According to r²SCAN, AlZn4Sr2Ge3 (P-4m2) (remark: metallic, and in good metals electrons carry most of the heat) has a bulk over shear modulus of 1.78, a longitudinal sound speed of 4.48 km/s, a transverse sound speed of 2.54 km/s, a mean sound speed of 2.83 km/s, a Debye temperature of 309 K and a minimum lattice thermal conductivity of 0.72 W/(m K). At the r²SCAN level, Sc2YP3 (Immm) (remark: metallic, and in good metals electrons carry most of the heat) shows a bulk over shear modulus of 1.46, a longitudinal sound speed of 7.05 km/s, a transverse sound speed of 4.22 km/s, a mean sound speed of 4.67 km/s, a Debye temperature of 510 K and a minimum lattice thermal conductivity of 1.2 W/(m K). According to r²SCAN, Sc2CBi (P63/mmc) (remark: metallic, and in good metals electrons carry most of the heat) has a bulk over shear modulus of 1.78, a longitudinal sound speed of 4.97 km/s, a transverse sound speed of 2.82 km/s, a mean sound speed of 3.13 km/s, a Debye temperature of 351 K and a minimum lattice thermal conductivity of 0.83 W/(m K). According to r²SCAN+U, MnSr3Si2O8 (P-3m1) has a bulk over shear modulus of 1.91, a longitudinal sound speed of 6.33 km/s, a transverse sound speed of 3.52 km/s, a mean sound speed of 3.92 km/s, a Debye temperature of 494 K and a minimum lattice thermal conductivity of 1.3 W/(m K). According to r²SCAN, Rh5Sr6O15 (R32) has a bulk over shear modulus of 2.15, a longitudinal sound speed of 5.15 km/s, a transverse sound speed of 2.76 km/s, a mean sound speed of 3.08 km/s, a Debye temperature of 385 K and a minimum lattice thermal conductivity of 1.0 W/(m K). According to r²SCAN, InPd2Y4Ge4 (C2/m) (remark: metallic, and in good metals electrons carry most of the heat) has a bulk over shear modulus of 1.73, a longitudinal sound speed of 4.89 km/s, a transverse sound speed of 2.79 km/s, a mean sound speed of 3.10 km/s, a Debye temperature of 336 K and a minimum lattice thermal conductivity of 0.77 W/(m K). At the r²SCAN+rVV10 level, La8SbP3Te4 (R-3m) (remark: metallic, and in good metals electrons carry most of the heat) shows a bulk over shear modulus of 1.80, a longitudinal sound speed of 4.34 km/s, a transverse sound speed of 2.45 km/s, a mean sound speed of 2.73 km/s, a Debye temperature of 257 K and a minimum lattice thermal conductivity of 0.52 W/(m K). According to r²SCAN+rVV10, NdKTe4 (P4/nbm) has a bulk over shear modulus of 1.56, a longitudinal sound speed of 3.16 km/s, a transverse sound speed of 1.86 km/s, a mean sound speed of 2.06 km/s, a Debye temperature of 188 K and a minimum lattice thermal conductivity of 0.36 W/(m K). At the r²SCAN level, Sc6GeSi2Se3 (C2/m) (remark: metallic, and in good metals electrons carry most of the heat) shows a bulk over shear modulus of 1.62, a longitudinal sound speed of 5.86 km/s, a transverse sound speed of 3.41 km/s, a mean sound speed of 3.78 km/s, a Debye temperature of 410 K and a minimum lattice thermal conductivity of 0.94 W/(m K). At the r²SCAN level, Pt3Sr2O9 (I23) (remark: metallic, and in good metals electrons carry most of the heat) shows a bulk over shear modulus of 1.66, a longitudinal sound speed of 4.14 km/s, a transverse sound speed of 2.39 km/s, a mean sound speed of 2.66 km/s, a Debye temperature of 326 K and a minimum lattice thermal conductivity of 0.84 W/(m K). At the r²SCAN+rVV10 level, MgCdSe2 (Pmc21) shows a bulk over shear modulus of 3.41, a longitudinal sound speed of 4.01 km/s, a transverse sound speed of 1.84 km/s, a mean sound speed of 2.07 km/s, a Debye temperature of 205 K and a minimum lattice thermal conductivity of 0.47 W/(m K). At the r²SCAN+U level, NaTiSi2O6 (P-1) shows a bulk over shear modulus of 1.94, a longitudinal sound speed of 7.70 km/s, a transverse sound speed of 4.25 km/s, a mean sound speed of 4.74 km/s, a Debye temperature of 633 K and a minimum lattice thermal conductivity of 1.8 W/(m K).